| Crystal | Space group | Functional | Remark | Result |
|---|---|---|---|---|
| TlAsO3 | R-3 | r²SCAN | - | total spin moment 0.00 μB/formula unit |
| MgZn5N4 | Pmmn | r²SCAN | - | net moment per formula unit 0.00 μB |
| pirquitasite (Ag2ZnSnS4) | I-4 | HSE | - | total spin moment per formula unit 0.00 μB |
| NaCo2ThN2 | P-4m2 | r²SCAN | - | magnetic moment per formula unit 0.00 μB |
| Ag3PuI2F6 | C2/m | r²SCAN | - | magnetic moment 0.00 μB/formula unit |
| Sc3Hf2Sb3 | P6_3/mcm | r2SCAN+rVV10 | - | net magnetisation 0.00 μB per formula unit |
| HgCl2 | Cmc2_1 | r2SCAN+rVV10 | - | net moment 0.00 μB/formula unit |
| Cu3CoN | R3m | GGA-PBEsol | another spin order may be lower | magnetic moment per formula unit 0.53 μB |